Calculated properties

## alpha-quartz silica in P3_221, F-As pair (F_i–As_Si)
r²SCAN results
remark: the host may rearrange around As_Si–F_i(-2)
(0/2-) charge transition level above the VBM: 4.62 eV

## olivine-type calcium thiosilicate, vanadium on the Ca site
HSE06 results
(+/0) charge transition level above the VBM: 1.15 eV
(+/0) charge transition level below the CBM: 3.10 eV